Calculated properties

Formula & Space group & Functional & Result \\
\hline
CoCs$_{2}$Cl$_{6}$ & I4/mmm, tetragonal & r2SCAN+U+rVV10 & volume of the unit cell (36 atoms) 1015 Å³; volume per atom 28.19 Å³ \\
MgZrNi4 & F-43m & DFT (r2SCAN) & volume of the unit cell 314.9 Å³; number of atoms in the cell 24; volume per atom 13.12 Å³ \\
Ba2F2BrI & P4mm & DFT (PBEsol) & volume of the unit cell (6 atoms) 158.8 Å³ \\
CsAgC2 & P42/mmc & DFT (PBEsol) & volume of the unit cell 233.0 Å³; number of atoms in the cell 8; volume per atom 29.13 Å³ \\
Ca$_{2}$Rb$_{2}$Cs$_{3}$As$_{3}$ & Imm2, orthorhombic & DFT (PBE) & volume of the unit cell (Z = 2) 786.0 Å³ \\
GaAl$_{2}$Mo$_{3}$Sb$_{3}$ & Fmm2, orthorhombic & r2SCAN+SOC & volume of the unit cell (36 atoms) 615.6 Å³ \\
Cr$_{2}$V & I4/mmm, tetragonal & SCAN+rVV10 & volume of the unit cell 69.91 Å³; number of formula units Z 2 \\
SnTiS$_{3}$Se & P3m1, trigonal & PET-OMat-S+D3(BJ) (machine-learned potential) & volume of the unit cell 128.3 Å³; number of atoms in the cell 6 \\